DFT results

formula; space group; system; functional; remark; result
tetragonal MgTiPt2; P4/mmm; -; r²SCAN; -; "shear elastic modulus 84.6 GPa; Young's modulus 216 GPa; Poisson's ratio ν 0.28; crystallographic density D_x 12.4 g cm⁻³; hydrostatic bulk modulus 162 GPa; elastic anisotropy index Aᵁ 0.30"
monoclinic CdGeAsP; Cc; -; r²SCAN; -; "average frequency weighted by the Cd partial VDOS 100 cm-1; average frequency weighted by the Ge partial VDOS 188 cm-1; average frequency weighted by the As partial VDOS 175 cm-1; average frequency weighted by the P partial VDOS 292 cm-1"
NaCl-type ScAs; -; -; PET-OMAD-S (machine-learned potential); -; compression modulus 90 GPa
tetragonal Sc2Mg2CuAuZn2; P-4m2; -; r²SCAN; -; "bandwidth of hyperbolic dispersion 0.00 eV; average interband dielectric loss factor ε″ over the 800–2500 nm band 35"
2H-WSe2; -; nearest-neighbor V_W–Nb_W pair; HSE06; -; "pairing energy (p-type limit, E_F = E_v, > 0 is attractive) 0.59 eV; pairing energy (E_F = E_v + E_g/2, > 0 is attractive) 0.00 eV; pairing energy (n-type limit, E_F = E_c, > 0 is attractive) -0.56 eV; pairing energy (neutral defects, > 0 is attractive) 0.59 eV"
orthorhombic LaWC2; Pnma; -; r²SCAN; -; "N(E_F) including spin-orbit coupling 0.29 per eV per atom; cohesive energy E_c including the spin-orbit interaction 6.86 eV per atom"
triclinic RbPuSiS4; P-1; -; r²SCAN+rVV10 shifted to the HSE06 gap; -; "long-wavelength index of refraction 2.08; electronic dielectric constant 4.32; real refractive index (589 nm) 2.15; Δn (long-wavelength limit) 0.100; Δn at 589 nm 0.128; Abbe number (ν_d) 17"
monoclinic CaIrF5; C2/c; -; r²SCAN; -; volume per atom 15.1 A^3/atom
Mn2ZnGa; Fm-3m; Ni substituting for Mn, 1 in 16; PBEsol+DMFT; -; "largest long-lived d-shell local moment in the paramagnetic state 2.753 μ_B; maximum equal-time d-shell moment 3.079 μ_B"
pyrochlore Dy2Sn2O7; -; temperature: 300; r²SCAN; -; κ_L along c at 300 K (r2SCAN-BTE) 3.41 W m⁻¹ K⁻¹
orthorhombic Fe3PtCo2; Cmmm; -; PBEsol; -; "lattice parameter along the a axis 3.635 Å; unit cell dimension b 10.83 Å; length of lattice vector c 3.570 Å; crystallographic density D_x 11.35 g cm⁻³; avg. NN distance r_NN 2.495 Å"
film of YCu5(10-10) on ZrAl3(001); -; -; r²SCAN+rVV10; -; "ideal work of separation (W_sep) 3.17 J m-2; closest atomic contact across the interface 2.26 Å; V_CPD 0.122 eV"
rhombohedral Al3B; R-3m; spin-orbit: if heavy; r²SCAN with the coupling to phonons; -; Sommerfeld constant from r2SCAN with any spin-orbit coupling correction included 3.19 mJ/(mol K²)
tetragonal SrMnRuAs2; I-4m2; -; r²SCAN; -; bulk resistivity times mean free path along the axis where the product is largest 41.5 ×10⁻¹⁶ Ω m²
monoclinic ZnMnGe2O6; P21/c; -; HSE06; -; calculated smallest direct band-gap energy E_g,dir 2.78 eV
orthorhombic TlPdPaS3; Cmcm; -; r²SCAN+rVV10 shifted to the HSE06 gap; -; "refractive index along the a axis at 589 nm 3.42; RI at 589 nm (along b) 3.26; index of refraction for c-polarized light (589 nm) 4.13"
a-Al2O3–HfO2–SiO2–La2O3 (39.1 mol% Al2O3, 37.7 mol% HfO2, 17.4 mol% SiO2, 5.8 mol% La2O3); -; -; r²SCAN+rVV10; "a learned potential made the glass; this method failed its lab check; its conductivities tend to be low"; "Allen–Feldman thermal conductivity κ_AF at T = 100 K 0.383 W m⁻¹ K⁻¹; Allen–Feldman thermal conductivity κ_AF at T = 150 K 0.565 W m⁻¹ K⁻¹; Allen–Feldman thermal conductivity κ_AF at T = 200 K 0.705 W m⁻¹ K⁻¹; Allen–Feldman thermal conductivity κ_AF at T = 250 K 0.809 W m⁻¹ K⁻¹; Allen–Feldman thermal conductivity κ_AF at T = 400 K 0.986 W m⁻¹ K⁻¹; Allen–Feldman thermal conductivity κ_AF at T = 500 K 1.04 W m⁻¹ K⁻¹"
BaMgTe2; Pnma; Al on Mg's site; HSE06; -; "transition level ε(-/+) measured from the VBM 1.74 eV; transition level ε(-/+) measured down from the CBM 0.21 eV"
SrPd5P3; Cmcm; -; r²SCAN; -; "average atomic basin volume of strontium from Bader analysis 18.7 Å³; average atomic basin volume of palladium from Bader analysis 16.9 Å³; average atomic basin volume of phosphorus from Bader analysis 16.5 Å³"
monoclinic K2SnCl6; -; positive charge carriers (holes); HSE06 + SOC; -; "thermopower at 600 K for a doping level of 1e+18 cm⁻³ 800 uV/K; thermopower at 600 K for a doping level of 1e+19 cm⁻³ 601 uV/K; thermopower at 600 K for a doping level of 1e+20 cm⁻³ 403 uV/K; thermopower at 600 K for a doping level of 1e+21 cm⁻³ 206 uV/K"
InTeBr; P21/c; at 300 K; r²SCAN+rVV10; -; "median heat-carrier speed in the least thermally conductive direction 0.65 km/s; median relaxation time τ of the heat carriers in the most thermally resistive direction 9.7 ps"
hexagonal MnAu5; P-62m; +4.5% shear, axes [0001] and [1-100]; r²SCAN; -; wavenumber of the lowest-lying optical phonon at the Brillouin zone centre (negative if imaginary) 44.94 cm-1
Co5Al; Cmmm; -; r²SCAN; -; "shear elastic modulus 78.4 GPa; Young's modulus 206 GPa; Poisson's ratio ν 0.32; crystallographic density D_x 7.92 g cm⁻³; hydrostatic bulk modulus 187 GPa; elastic anisotropy index Aᵁ 3.9"
trigonal Zn2CuAl3; P-3m1; -; HSE06; -; volume per atom 15.3 A^3/atom